First-principles data

Crystal, Symmetry, Theory, Result
tetragonal PrRh2Ge2, I4/mmm, DFT-r2SCAN, "rms displacement at 298 K (Pr, c) 0.082 Å; rms displacement at 298 K (Pr, perpendicular to c) 0.075 Å; rms displacement at 298 K (Rh, c) 0.077 Å; rms displacement at 298 K (Rh, perpendicular to c) 0.063 Å; rms displacement at 298 K (Ge, c) 0.075 Å; rms displacement at 298 K (Ge, perpendicular to c) 0.070 Å"
orthorhombic La2GaSbO7, Imma, DFT-r2SCAN, "rms displacement at 298 K (La, a) 0.067 Å; rms displacement at 298 K (La, b) 0.086 Å; rms displacement at 298 K (La, c) 0.081 Å; rms displacement at 298 K (Ga, a) 0.069 Å; rms displacement at 298 K (Ga, b) 0.068 Å; rms displacement at 298 K (Ga, c) 0.069 Å"
orthorhombic MnInCrS4, Imma, DFT-r2SCAN, "rms displacement at 298 K (Mn, a) 0.095 Å; rms displacement at 298 K (Mn, b) 0.097 Å; rms displacement at 298 K (Mn, c) 0.093 Å; rms displacement at 298 K (In, a) 0.102 Å; rms displacement at 298 K (In, b) 0.089 Å; rms displacement at 298 K (In, c) 0.096 Å"
SrZnOSe, P63mc, DFT-r2SCAN, "rms displacement at 298 K (Se, c) 0.100 Å; rms displacement at 298 K (Se, perpendicular to c) 0.091 Å"
hexagonal SrGaSbO, P63mc, DFT-r2SCAN, "rms displacement at 298 K (O, c) 0.097 Å; rms displacement at 298 K (O, perpendicular to c) 0.108 Å"
hexagonal SrSnSi3O9, P-6c2, DFT-r2SCAN, "rms displacement at 298 K (Sr, c) 0.119 Å; rms displacement at 298 K (Sr, perpendicular to c) 0.095 Å; rms displacement at 298 K (Sn, c) 0.059 Å; rms displacement at 298 K (Sn, perpendicular to c) 0.067 Å; rms displacement at 298 K (Si, c) 0.067 Å; rms displacement at 298 K (Si, perpendicular to c) 0.064 Å"
Ca2Zr3O8, C2/m, DFT-r2SCAN, "rms displacement at 298 K (O, a) 0.082 Å; rms displacement at 298 K (O, b) 0.081 Å; rms displacement at 298 K (O, c) 0.082 Å"
Th2S3-type titanium(III) oxide, -, r2SCAN+U, "rms displacement at 298 K (Ti, a) 0.055 Å; rms displacement at 298 K (Ti, b) 0.053 Å; rms displacement at 298 K (Ti, c) 0.057 Å; rms displacement at 298 K (O, a) 0.060 Å; rms displacement at 298 K (O, b) 0.063 Å; rms displacement at 298 K (O, c) 0.062 Å"